Computed values

r²SCAN gives La3Pd6Ga2 (Im-3m) (remark: the magnetic order is undecided) a total magnetic moment per formula unit of 0.00 μB. r²SCAN gives CaCd3O4 (Cmmm) a total spin moment of 0.00 μB/formula unit. PBE+U predicts that GdAg3Ga6Al (R-3c) has a total spin moment of 0.00 μB/formula unit. GGA-PBEsol gives rocksalt ZnO a magnetic moment of 0.00 μB/formula unit. rVV10+SOC predicts that Hf2VSe4Te2 (P3m1) (remark: another spin order may be lower) has a total spin moment of 1.21 μB/formula unit. r²SCAN gives BiBO3 (P21/c) a total spin moment per formula unit of 0.00 μB. r2SCAN+U predicts that CrVO4 (Pmn21) has a total magnetic moment per formula unit of 3.0 μB. GGA-PBEsol predicts that PdPt5Fe2 (I4/mmm) (remark: not the ground state) has a total spin moment per formula unit of 8.56 μB. GGA-PBEsol gives beta-B2O3 (Cmc2_1) a net moment per formula unit of 0.00 μB. HSE12 predicts that tetragonal perovskite KMnF3 (I4/mcm) (remark: not the ground state) has a total magnetic moment of 5.0 μB per formula unit. WC gives CaMoF6 (Fm-3m) (remark: other calculations of this phase find no net moment) a magnetic moment per formula unit of 2.0 μB. r²SCAN gives Mg4CrRhV6O16 (R-3m) a magnetic moment of 9.00 μB per formula unit. r²SCAN gives Be3AsN (R3c) a magnetic moment per formula unit of 0.00 μB. r²SCAN predicts that Fe2Pd6Ge (Fmmm) has a magnetic moment of 7.80 μB/formula unit. r²SCAN gives Mg3Rh2Al (Fd-3m) a magnetic moment per formula unit of 0.00 μB. r²SCAN gives ThFeCoAl (Pmma) a magnetic moment per formula unit of 3.67 μB. GGA-PBE predicts that Ba3Ti3O10 (P4/mmm) has a total magnetic moment of 0.00 μB per formula unit. r2SCAN+rVV10 predicts that NiAs-type MgSe (P63/mmc) has a net moment per formula unit of 0.00 μB. OFR2 gives Fe2MnSi (Fm-3m) (remark: in its own antiferromagnetic order) a net moment of 0.00 μB/formula unit. r²SCAN gives Co2N (P-4m2) a total spin moment of 2.9 μB per formula unit. r2SCAN+rVV10 gives Fe7Ge3 (C2/m) a magnetic moment per formula unit of 18.23 μB. r²SCAN gives PdTe2 (Pa-3) a net moment of 0.00 μB/formula unit. r²SCAN gives MgPd2Si (Fm-3m) a net moment of 0.00 μB/formula unit. r²SCAN gives TiH3 (Fm-3m) a total magnetic moment per formula unit of 0.53 μB.